First-principles data

Ga2V4O9 [C2/c, monoclinic] by r2SCAN+U -> gap slope with pressure -5.4 meV/GPa, theoretical gap slope with log volume 1.22 eV, theoretical least direct gap slope with log volume 1.10 eV, log moment slope with log volume 0.22, hydrostatic bulk modulus 226 GPa